First-principles data

According to DD-RSH-CAM, Cl on O's site in CaPt3O6 (Cmmm) (site 8p at 0.21 0.37 0) has a transition level above valence band (+1/0) of 0.63 eV and a transition level below conduction band (+1/0) of 0.60 eV. According to r²SCAN, the Mg–Sc complex (Mg$_{Hf}$–Sc$_{Hf}$) in HfZrO$_{4}$ (Pc) (modeled as an ordered alloy) (remark: the host may rearrange around Mg_Hf–Sc_Hf(+2); the host may rearrange around Mg_Hf–Sc_Hf(+1)) has a transition level above valence band (+2/+1) of -0.16 eV.